First-principles data

r2SCAN run on BaCoCm2S5 (space group I4/mcm) finished: Bader volume averaged over Ba sites = 25.6 Å³, Bader volume averaged over Co sites = 12.4 Å³, ⟨V_Bader⟩(Cm) = 18.8 Å³, Bader volume averaged over S sites = 25.7 Å³